Simulation summary

* K2Li3Mn3O8 (C2): r2SCAN+U net magnetization 0.12 μB/atom
* Na3AgO (Pm-3m, No. 221): r²SCAN net magnetization 0.00 μB/atom
* Pb2O(O2) (Pcc2): r²SCAN net magnetization 0.00 μB/atom
* LiMgPt2Sb2 (P-4m2, No. 115): GGA-PBEsol net magnetization 0.00 μB/atom
* In2(CN2)3 (C2/m, No. 12): r²SCAN net magnetization 0.00 μB/atom
* Cd3In (Pm-3m, No. 221): r²SCAN net magnetization 0.00 μB/atom
* PbHgZrS4 (I-4, No. 82): HSE06 net magnetization 0.00 μB/atom
* TlOBr (Pmmn): r2SCAN+rVV10 net magnetization 0.00 μB/atom
* RbSmSe2 (R-3m, No. 166): GGA-PBE (remark: 4f moments left out) net magnetization 0.00 μB/atom
* AgCrP2S6 (P2/c, No. 13): r²SCAN net magnetization 0.00 μB/atom
* CsCoS2 (Immm, No. 71): r2SCAN+rVV10 net magnetization 0.00 μB/atom
* LiRuGe (P-3m1, No. 164): r²SCAN net magnetization 0.00 μB/atom